Computed values

Pb2TmSbO6 [C2/c] / r2SCAN / electron effective mass mn* (density of states): 0.44 m₀ / conduction-band effective DOS at 300 K: 7.4e+18 cm⁻³ / CB1–CB2 separation: 0.76 eV
RbNaSr2Br6 [R3] / r²SCAN+rVV10 / electron effective mass mn* (density of states): 0.37 m₀ / conduction-band effective DOS at 300 K: 5.7e+18 cm⁻³ / CB1–CB2 separation: 1.25 eV / hole effective mass: 7.4 m₀ / hole density-of-states effective mass: 14 m₀ / effective DOS Nv (T = 300 K): 1.3e+21 cm⁻³
RbPu2Br6 [P-31m] / r²SCAN+rVV10 / electron effective mass mn* (density of states): 18 m₀ / conduction-band effective DOS at 300 K: 1.9e+21 cm⁻³ / energy of the next same-spin conduction band above the lowest conduction band: 0.19 eV / hole density-of-states effective mass: 22 m₀ / effective DOS Nv (T = 300 K): 2.6e+21 cm⁻³ / energy offset ΔE to the next same-spin valence band: 0.43 eV
pyrochlore Nd2Pt2O7 / r2SCAN / electron effective mass mn* (density of states): 1.7 m₀ / conduction-band effective DOS at 300 K: 5.4e+19 cm⁻³ / CB1–CB2 separation: 0.00 eV / hole effective mass: 1.8 m₀ / hole density-of-states effective mass: 5.9 m₀ / effective DOS Nv (T = 300 K): 3.6e+20 cm⁻³
Ba2NpSe4 [Pbam] / r²SCAN+rVV10 / electron effective mass mn* (density of states): 4.1 m₀ / conduction-band effective DOS at 300 K: 2.1e+20 cm⁻³ / energy of the next same-spin conduction band above the lowest conduction band: 0.00 eV / energy separation to the opposite-spin conduction band minimum: 0.91 eV / hole effective mass: 2.0 m₀ / hole density-of-states effective mass: 2.3 m₀
NaSrCuF6 [P312] / r2SCAN / electron effective mass mn* (density of states): 28 m₀ / conduction-band effective DOS at 300 K: 3.8e+21 cm⁻³ / energy of the next same-spin conduction band above the lowest conduction band: 0.00 eV / hole effective mass: 44 m₀ / hole density-of-states effective mass: 26 m₀ / effective DOS Nv (T = 300 K): 3.3e+21 cm⁻³
Li5SbS3I2 [Pnnm] / r2SCAN / electron effective mass mn* (density of states): 0.69 m₀ / conduction-band effective DOS at 300 K: 1.4e+19 cm⁻³ / CB1–CB2 separation: 0.08 eV / hole effective mass: 2.4 m₀ / hole density-of-states effective mass: 7.8 m₀ / effective DOS Nv (T = 300 K): 5.5e+20 cm⁻³
C10H24N2NiO6 [C2] / r²SCAN+rVV10 / electron effective mass mn* (density of states): 13 m₀ / conduction-band effective DOS at 300 K: 1.1e+21 cm⁻³ / energy of the next same-spin conduction band above the lowest conduction band: 0.17 eV / energy separation to the opposite-spin conduction band minimum: 0.75 eV / hole effective mass: 6.9 m₀ / hole density-of-states effective mass: 3.5 m₀
Tm2Ru2O7 [Fd-3m] / r2SCAN / electron effective mass mn* (density of states): 1.2 m₀ / conduction-band effective DOS at 300 K: 3.2e+19 cm⁻³ / energy of the next same-spin conduction band above the lowest conduction band: 0.28 eV / hole effective mass: 2.0 m₀ / hole density-of-states effective mass: 1.9 m₀ / effective DOS Nv (T = 300 K): 6.4e+19 cm⁻³
Rb2Ba(SeO3)2 [R-3m] / r²SCAN+rVV10 / electron effective mass mn* (density of states): 4.3 m₀ / conduction-band effective DOS at 300 K: 2.3e+20 cm⁻³ / CB1–CB2 separation: 0.44 eV / hole effective mass: 2.1 m₀ / hole density-of-states effective mass: 4.1 m₀ / effective DOS Nv (T = 300 K): 2.1e+20 cm⁻³
YbInBr3 [Cmcm] / r²SCAN+rVV10 / electron effective mass mn* (density of states): 0.41 m₀ / conduction-band effective DOS at 300 K: 6.7e+18 cm⁻³ / CB1–CB2 separation: 0.84 eV / energy offset between the first and second valence bands: 0.00 eV
KLuO2 [R-3m] / r2SCAN / electron effective mass mn* (density of states): 1.5 m₀ / conduction-band effective DOS at 300 K: 4.4e+19 cm⁻³ / CB1–CB2 separation: 2.03 eV / hole effective mass: 1.7 m₀ / hole density-of-states effective mass: 3.5 m₀ / effective DOS Nv (T = 300 K): 1.7e+20 cm⁻³
Sr3YCrO6 [R-3c] / r²SCAN+U / electron effective mass mn* (density of states): 4.4 m₀ / conduction-band effective DOS at 300 K: 2.3e+20 cm⁻³ / energy of the next same-spin conduction band above the lowest conduction band: 0.17 eV / hole effective mass: 12 m₀ / hole density-of-states effective mass: 15 m₀ / effective DOS Nv (T = 300 K): 1.5e+21 cm⁻³
BaCa2CdBr8 [P2/m] / r²SCAN+rVV10 / electron effective mass mn* (density of states): 0.57 m₀ / conduction-band effective DOS at 300 K: 1.1e+19 cm⁻³ / CB1–CB2 separation: 1.43 eV / hole effective mass: 5.6 m₀ / hole density-of-states effective mass: 8.2 m₀ / effective DOS Nv (T = 300 K): 5.9e+20 cm⁻³
In2MoO4(TeO3)2 [P21/c] / r²SCAN+rVV10 / electron effective mass mn* (density of states): 2.5 m₀ / conduction-band effective DOS at 300 K: 9.7e+19 cm⁻³ / CB1–CB2 separation: 0.00 eV / hole effective mass: 12 m₀ / hole density-of-states effective mass: 11 m₀ / effective DOS Nv (T = 300 K): 9.7e+20 cm⁻³
RbV2O6H [C2/c] / r2SCAN / electron effective mass mn* (density of states): 7.8 m₀ / conduction-band effective DOS at 300 K: 5.4e+20 cm⁻³ / CB1–CB2 separation: 0.00 eV / hole effective mass: 15 m₀ / hole density-of-states effective mass: 20 m₀ / effective DOS Nv (T = 300 K): 2.2e+21 cm⁻³
NiCrV4O12 [P1] / r²SCAN+U / electron effective mass mn* (density of states): 9.2 m₀ / conduction-band effective DOS at 300 K: 7e+20 cm⁻³ / energy of the next same-spin conduction band above the lowest conduction band: 0.09 eV / energy separation to the opposite-spin conduction band minimum: 0.11 eV / hole effective mass: 3.3 m₀ / hole density-of-states effective mass: 2.8 m₀
Ca2MnSbO6 [P-1] / r²SCAN+U / electron effective mass mn* (density of states): 2.0 m₀ / conduction-band effective DOS at 300 K: 7.2e+19 cm⁻³ / energy of the next same-spin conduction band above the lowest conduction band: 0.78 eV / hole effective mass: 7.5 m₀ / hole density-of-states effective mass: 9.8 m₀ / effective DOS Nv (T = 300 K): 7.7e+20 cm⁻³
ZnGeN2 [I-42d] / r2SCAN / electron effective mass mn* (density of states): 0.19 m₀ / conduction-band effective DOS at 300 K: 2.1e+18 cm⁻³ / CB1–CB2 separation: 1.55 eV / hole effective mass: 0.86 m₀ / hole density-of-states effective mass: 0.94 m₀ / effective DOS Nv (T = 300 K): 2.3e+19 cm⁻³
Y4TiO4Se4 [C2/m] / r2SCAN / electron effective mass mn* (density of states): 1.4 m₀ / conduction-band effective DOS at 300 K: 4.2e+19 cm⁻³ / CB1–CB2 separation: 1.17 eV / hole effective mass: 0.70 m₀ / hole density-of-states effective mass: 1.8 m₀ / effective DOS Nv (T = 300 K): 5.9e+19 cm⁻³
K2Ni2(SO4)3 [P213] / r²SCAN+U / electron effective mass mn* (density of states): 18 m₀ / conduction-band effective DOS at 300 K: 1.8e+21 cm⁻³ / energy of the next same-spin conduction band above the lowest conduction band: 0.00 eV / hole effective mass: 19 m₀ / hole density-of-states effective mass: 12 m₀ / effective DOS Nv (T = 300 K): 1e+21 cm⁻³
K3RhF6 [C2/m] / r2SCAN / electron effective mass mn* (density of states): 12 m₀ / conduction-band effective DOS at 300 K: 1.1e+21 cm⁻³ / CB1–CB2 separation: 0.01 eV / hole effective mass: 45 m₀ / hole density-of-states effective mass: 43 m₀ / effective DOS Nv (T = 300 K): 7e+21 cm⁻³
C17H11Cl2N3Zn [P-1] / r²SCAN+rVV10 / electron effective mass mn* (density of states): 6.4 m₀ / conduction-band effective DOS at 300 K: 4e+20 cm⁻³ / CB1–CB2 separation: 0.25 eV / hole effective mass: 9.3 m₀ / hole density-of-states effective mass: 6.4 m₀ / effective DOS Nv (T = 300 K): 4e+20 cm⁻³
Li2AgCuBr4 [Pmn2_1] / r²SCAN+rVV10 / electron effective mass mn* (density of states): 0.33 m₀ / conduction-band effective DOS at 300 K: 4.7e+18 cm⁻³ / CB1–CB2 separation: 1.38 eV / hole effective mass: 5.1 m₀ / hole density-of-states effective mass: 5.2 m₀ / effective DOS Nv (T = 300 K): 3e+20 cm⁻³